We ran r2SCAN on NiCu4Zn5 [P4/mmm] and found that its mean atomic volume is 12.3 Å^3/atom.
We ran r2SCAN on Gd3YAl4O12 [Pm] and found that its mean atomic volume is 10.3 Å^3/atom.
We ran r²SCAN+D3(BJ) on Sc6As2PSe3 [C2/m] (-1.2% [100] uniaxial strain) and found that its mean atomic volume is 19.6 Å^3/atom.
When CuZnIn [F-43m] is calculated with r2SCAN, the mean atomic volume is 18.0 Å^3/atom.
When C10H16CoN2O4S4 [P21/c] is calculated with r²SCAN+rVV10, the mean atomic volume is 10.4 Å^3/atom.
We ran r²SCAN+U+rVV10 on Cs2HgMoCl6 [R-3m] and found that its mean atomic volume is 30.8 Å^3/atom.
When Ru2CuAl6 [C2/m] (-1.2% [100] uniaxial strain) is calculated with vdW-DF-cx, the mean atomic volume is 13.9 Å^3/atom.
We ran PBEsol on Pb2Fe2OS2F2 [I4/mmm] (2 GPa) and found that its mean atomic volume is 15.3 Å^3/atom.
We ran PBEsol on Ga7P2As4Sb [R3m] (4 GPa) and found that its mean atomic volume is 21.6 Å^3/atom.
When LaScSi4 [Pbam] is calculated with r2SCAN, the mean atomic volume is 19.5 Å^3/atom.
When PdCdCu3 [C2/c] is calculated with PBEsol, the mean atomic volume is 13.5 Å^3/atom.
When Sr3CaMn2FeO10 [I4mm] is calculated with r²SCAN+U, the mean atomic volume is 11.7 Å^3/atom.
When PbGa2NpCl8 [P2/m] is calculated with r²SCAN+rVV10, the mean atomic volume is 30.6 Å^3/atom.
We ran PBEsol on Sc3CoPt2 [P4/mmm] (+1.5% (001) biaxial strain) and found that its mean atomic volume is 16.7 Å^3/atom.
When ZrMnZn3Cu [R3m] is calculated with PBEsol, the mean atomic volume is 14.1 Å^3/atom.
We ran r2SCAN on Zr6MnBi2 [P-62m] and found that its mean atomic volume is 22.7 Å^3/atom.
When Cd2Zn3S2Te3 [R3m] (+1% biaxial strain in the (0001) plane) is calculated with r2SCAN, the mean atomic volume is 27.6 Å^3/atom.
We ran LDA on Ga7PAs4Sb2 [R3m] and found that its mean atomic volume is 23.4 Å^3/atom.
We ran LDA on ordered AlP0.6As0.4 [Imm2] and found that its mean atomic volume is 21.0 Å^3/atom.
When Ti3Ru [Immm] is calculated with PBEsol, the mean atomic volume is 15.2 Å^3/atom.
When CaInGaF6 [P312] is calculated with r2SCAN, the mean atomic volume is 17.4 Å^3/atom.
When WPt2 [Immm] (-2.25% uniaxial strain along [100]) is calculated with r2SCAN, the mean atomic volume is 15.0 Å^3/atom.
When kagome Fe3Sn2 is calculated with revPBE, the mean atomic volume is 16.6 Å^3/atom.
We ran r2SCAN on CaIrTeO6 [P-31c] and found that its mean atomic volume is 13.1 Å^3/atom.
We ran r2SCAN on Fe4Al3Si [Im-3m] (no spin) and found that its mean atomic volume is 11.1 Å^3/atom.
When CaMgSnF6 [P312] is calculated with r2SCAN, the mean atomic volume is 15.0 Å^3/atom.
When In3Al2GaN5As [Cm] is calculated with PBEsol, the mean atomic volume is 14.6 Å^3/atom.
We ran r²SCAN+rVV10 on Be3PdTe4 [P4_2/mmc] and found that its mean atomic volume is 23.4 Å^3/atom.
We ran rev-vdW-DF2 on SnSiC3 [R3m] and found that its mean atomic volume is 12.0 Å^3/atom.
When Fe2Ge3 [P-4c2] is calculated with r2SCAN, the mean atomic volume is 14.0 Å^3/atom.
When LiAgMoO4 [I-4] is calculated with r2SCAN, the mean atomic volume is 15.7 Å^3/atom.
We ran r2SCAN on NbMn2Pt3 [P4/mmm] and found that its mean atomic volume is 15.2 Å^3/atom.